formula  symmetry  system  method  remark  result
tetragonal AgPtPdFe  P4mm, No. 99  -  r²SCAN  -  stiffness coefficient c11 230 GPa; stiffness coefficient c12 103 GPa; stiffness coefficient c13 150 GPa; stiffness coefficient c33 195 GPa; stiffness coefficient c44 74.6 GPa; stiffness coefficient c66 50.2 GPa
raspite-type WPbO₄  -  T/K = 600  r²SCAN  -  lattice component of thermal conductivity (κl) 0.90 W/mK; isotope-pure lattice thermal conductivity (LTC) 0.90 W/mK; lattice contribution to the thermal conductivity with 100 nm grains 0.87 W/mK; thermal diffusivity of the lattice 0.36 mm²/s; CV per unit volume 2.53 MJ/(m³ K); Cv-weighted anharmonic phonon linewidth as % of frequency 7.9
C18H13BrSe  P-1  -  r²SCAN  -  r²SCAN energy gap without spin-orbit interaction 2.63 eV
monoclinic Cr₇N  C2/m, No. 12  -  r²SCAN  -  maximum on-site magnetic moment 2.60 Bohr magnetons; Js 0.00 T; Fermi-level spin polarization magnitude 0.00 %
orthorhombic CoMnNb  Imma, No. 74  -  r²SCAN  -  EFG Vzz (Nb) -0.79 ×10²¹ V/m²; niobium electric field gradient (EFG) asymmetry parameter 0.40; magnitude of CQ(Nb) 6.14 MHz; frequency of the uppermost Nb NQR line 1.01 MHz; EFG Vzz (Mn) 1.76 ×10²¹ V/m²; manganese electric field gradient (EFG) asymmetry parameter 0.60
P63/mmc Ru(0001) on Pnma PtSi(100)  -  -  r2SCAN+rVV10  -  work of separation W_sep 4.06 J/m²; shortest nearest-neighbour distance across the interface 2.27 angstrom; work function difference (film minus the substrate) 0.0267 eV
monoclinic AlAuTe  C2/m, No. 12  -  r2SCAN with spin–orbit coupling  The undoped crystal's own electrons and holes change the coefficient by 10 μV/K or more up to 10²⁰ per cm³ at 300 K, up to 10²⁰ at 600 K and up to 10²⁰ at 900 K, and the second set's often at heavier doping and lower temperature too. Those values, of which some even have their sign reversed, hang on the overlap, and on giving electrons and holes the same relaxation time. r2SCAN can close a real gap. HSE06 gives these bands no gap  Seebeck coefficient along the most conductive principal axis at 300 K without doping 1 μV K⁻¹; Seebeck coefficient along the most conductive principal axis at 600 K without doping 4 μV K⁻¹; Seebeck coefficient along the most conductive principal axis at 900 K without doping 12 μV K⁻¹; thermopower S at 300 K (undoped, direction of second-highest electrical conductivity) 6 μV K⁻¹; thermopower S at 600 K (undoped, direction of second-highest electrical conductivity) 16 μV K⁻¹; thermopower S at 900 K (undoped, direction of second-highest electrical conductivity) 25 μV K⁻¹
trigonal Tl₂CsI₃  P3̄m1, No. 164  at the lattice parameters of CsK₂I₃  PBEsol0  -  lowest Γ-point phonon frequency excluding acoustic modes (imaginary reported as negative) 26.92 cm⁻¹
rhombohedral WS₂  -  Nb_W, at the chemical potential limit most favorable to the defect  r2SCAN+rVV10 with HSE06 band edges  -  formation energy at the VBM for charge state 0 0.12 eV; formation energy at the VBM for charge state -1 0.21 eV
tetragonal FeLaAsO  -  -  r²SCAN  -  La RMS displacement per axis at 298 K 0.076 angstrom; Fe RMS displacement per axis at 298 K 0.090 angstrom; As RMS displacement per axis at 298 K 0.086 angstrom; O RMS displacement per axis at 298 K 0.084 angstrom
Cs2SnBrI3  Immm  -  LDA  -  directionally averaged hole effective mass (harmonic mean) 0.091 m₀; arithmetic mean of the Voigt and Reuss shear moduli 5.11 GPa; Young's modulus (Voigt–Reuss–Hill average) 13.93 GPa; Hill-averaged Poisson ratio 0.364; polycrystalline P-wave velocity 2.324 km s⁻¹
BaTiAs2O8  P-3  -  TASK  -  median of the optical transition energies 9.787 eV
orthorhombic Zn₅Rh  Cmmm, No. 65  -  r²SCAN  -  reflection dip wavelength λ_dip 450 nm; minimum reflectance of the dip 50 %
tetragonal CoTa₄Zr  P4/mmm, No. 123  -  GGA-PBEsol  -  unit cell dimension a 3.215 angstrom; lattice parameter c 9.856 angstrom; density 14.24 g/cm³; avg. NN distance rNN 2.769 angstrom; mean separation ⟨d⟩ between tantalum and its 12 closest neighbors 2.923 angstrom
rhombohedral ZrRb₂I₃Br₃  R3̄m, No. 166  m/n superlattice, m = 2, n = 2  r²SCAN  -  atomic volume 40.3 Å³/atom
triclinic WCrMo₈  P1̄, No. 2  -  GGA-PBEsol  -  formation energy per atom 0.03 eV atom⁻¹
body-centered cubic V  -  uniaxial strain ε = -1.5% along [111]  HSE  doubtful: the average over energy may be far from the value at the Fermi level itself, and can even change the other way  density of states N(E) averaged over approximately EF ± 0.2 eV 1.309 states/eV per atom
diamond-cubic C  -  vacancy-mediated arsenic diffusion on the carbon sublattice, q=-1  r²SCAN  r2SCAN's barrier changed by -0.77 eV from the smaller supercell to the larger, so it may not be converged in the cell's size; this method missed its lab check  barrier to long-range migration in 3D 8.46 eV
Hf2MoCr3  R-3m  -  r²SCAN  -  Hf 5d projected DOS at the Fermi level (states/eV per Hf atom) 0.44; Mo 4d projected DOS at the Fermi level (states/eV per Mo atom) 0.35; Cr 3d projected DOS at the Fermi level (states/eV per Cr atom) 0.60
tetragonal Zr₄HfN₄  I4/m, No. 87  -  GGA-PBEsol  -  shear modulus 123 GPa; modulus of elasticity 313 GPa
rhombohedral Ag₈SeCl₆  R3̄, No. 148  -  r2SCAN with spin–orbit coupling  -  SOC-induced valence-band spin splitting 0.00 meV; valence-band spin-splitting coefficient α 0.00 eV Å; spin-orbit-induced spin splitting in the conduction band 0.00 meV; conduction band spin splitting parameter αc 0.00 eV Å
monoclinic Cu₂FeSc₈  C2/m, No. 12  -  r²SCAN  -  stiffness coefficient c46 4.8 GPa
trigonal Ga₃NbB₂  P3̄m1, No. 164  -  r²SCAN  -  formation energy per atom -0.15 eV atom⁻¹
triclinic VTaCa₂O₆  P1̄, No. 2  -  r2SCAN+U  -  E_hull 14 meV per atom; density 5.79 g/cm³; formation energy per atom including spin-orbit coupling -3.226 eV atom⁻¹